Calculated properties

We ran r²SCAN on ScTi2W (P4/mmm) and found that its energy above hull is 114 meV/atom, its cohesive energy is 5.25 eV/atom, its states at Fermi level is 0.89 per eV per atom, its unenhanced Sommerfeld coefficient is 8.36 mJ/(mol K²), its density is 7.26 g/cm³ and its formation energy with spin-orbit coupling is 0.097 eV/atom.

Measurements on NaOH·H2O (Pbca) find a standard entropy of 99.5 J/(mol K) for NaOH(H2O). We ran r2SCAN+rVV10 on NaOH·H2O (Pbca) and found that its vibrational entropy (50 K) is 6.0 J/(mol K), its vibrational entropy (100 K) is 23.4 J/(mol K), its vibrational entropy (200 K) is 59.4 J/(mol K), its vibrational entropy (298 K) is 87.6 J/(mol K), its vibrational entropy (600 K) is 152.4 J/(mol K) and its vibrational entropy (1000 K) is 210.0 J/(mol K).

We ran r²SCAN on HfRhPtZn (I-4m2) and found that its energy above hull is 1 meV/atom, its cohesive energy is 5.68 eV/atom, its states at Fermi level is 0.26 per eV per atom, its unenhanced Sommerfeld coefficient is 2.40 mJ/(mol K²), its density is 14.47 g/cm³ and its formation energy with spin-orbit coupling is -0.939 eV/atom.

When Mg3Ga2Al3 (P63/mmc) is calculated with r²SCAN, the energy above hull is 81 meV/atom, the cohesive energy is 2.72 eV/atom, the states at Fermi level is 0.23 per eV per atom, the unenhanced Sommerfeld coefficient is 4.40 mJ/(mol K²) and the density is 3.16 g/cm³.

We ran r²SCAN on Y3Ru2Zn4 (C2/m) and found that its energy above hull is 80 meV/atom, its cohesive energy is 3.75 eV/atom, its states at Fermi level is 0.45 per eV per atom, its unenhanced Sommerfeld coefficient is 9.54 mJ/(mol K²) and its density is 6.97 g/cm³.

We ran a learned potential, harmonic, at constant volume, without any electrons' part, on a structure that the potential relaxed and DFT didn't on ScZr2Bi (Cmcm) and found that its harmonic heat capacity at 298 K by a learned potential is 95.6 J/(mol K).

We ran r²SCAN on RuRh6Zn (P4/mmm) and found that its energy above hull is 21 meV/atom, its cohesive energy is 5.14 eV/atom, its states at Fermi level is 0.91 per eV per atom, its unenhanced Sommerfeld coefficient is 17.20 mJ/(mol K²) and its density is 11.92 g/cm³.

When SrBi5O9 (P1) is calculated with r2SCAN+rVV10, the energy above hull is 105 meV/atom, the cohesive energy is 4.17 eV/atom, the states at Fermi level is 0.04 per eV per atom, the unenhanced Sommerfeld coefficient is 1.5 mJ/(mol K²), the density is 8.24 g/cm³ and the formation energy with spin-orbit coupling is -1.342 eV/atom.

We ran r2SCAN+rVV10 on K2AgCuCl6 (C2/m) and found that its energy above hull is 4 meV/atom, its cohesive energy is 3.07 eV/atom, its states at Fermi level is 0.21 per eV per atom, its unenhanced Sommerfeld coefficient is 4.9 mJ/(mol K²) and its density is 3.27 g/cm³.

We ran r²SCAN on Sc6As2P3Se (C2/m) and found that its energy above hull is 3 meV/atom, its cohesive energy is 5.28 eV/atom, its states at Fermi level is 0.18 per eV per atom, its unenhanced Sommerfeld coefficient is 5.0 mJ/(mol K²) and its density is 4.18 g/cm³.

We ran r²SCAN on LaAl4 (I4/mmm) and found that its isochoric heat capacity (50 K) is 30.0 J/(mol K), its isochoric heat capacity (100 K) is 66.0 J/(mol K), its isochoric heat capacity (200 K) is 101.5 J/(mol K), its isochoric heat capacity (298 K) is 113.0 J/(mol K), its isochoric heat capacity (600 K) is 121.5 J/(mol K) and its isochoric heat capacity (1000 K) is 123.5 J/(mol K).

We ran r²SCAN on LaTiAsO2 (Cmcm) and found that its energy above hull is 0.0 meV/atom, its cohesive energy is 6.23 eV/atom, its states at Fermi level is 0.012 per eV per atom, its unenhanced Sommerfeld coefficient is 0.15 mJ/(mol K²) and its density is 6.15 g/cm³.

We ran r²SCAN on SrCa2Ag9 (R-3m) and found that its energy above hull is 6 meV/atom, its cohesive energy is 2.88 eV/atom, its states at Fermi level is 0.32 per eV per atom, its unenhanced Sommerfeld coefficient is 8.9 mJ/(mol K²) and its density is 7.25 g/cm³.

We ran r²SCAN on Pd2Cu4Au5 (P-1) and found that its energy above hull is 32 meV/atom, its cohesive energy is 3.79 eV/atom, its states at Fermi level is 0.28 per eV per atom, its unenhanced Sommerfeld coefficient is 7.3 mJ/(mol K²), its density is 14.64 g/cm³ and its formation energy with spin-orbit coupling is -0.084 eV/atom.

We ran r²SCAN on Hf5CoZn4 (P4/mmm) and found that its energy above hull is 21 meV/atom, its cohesive energy is 4.50 eV/atom, its states at Fermi level is 0.62 per eV per atom, its unenhanced Sommerfeld coefficient is 14.5 mJ/(mol K²), its density is 11.63 g/cm³ and its formation energy with spin-orbit coupling is -0.260 eV/atom.

When SrSF (Cmce) is calculated with r²SCAN, the vibrational entropy (50 K) is 7.2 J/(mol K), the vibrational entropy (100 K) is 27.6 J/(mol K), the vibrational entropy (200 K) is 64.5 J/(mol K), the vibrational entropy (298 K) is 90.9 J/(mol K), the vibrational entropy (600 K) is 140.7 J/(mol K) and the vibrational entropy (1000 K) is 178.5 J/(mol K).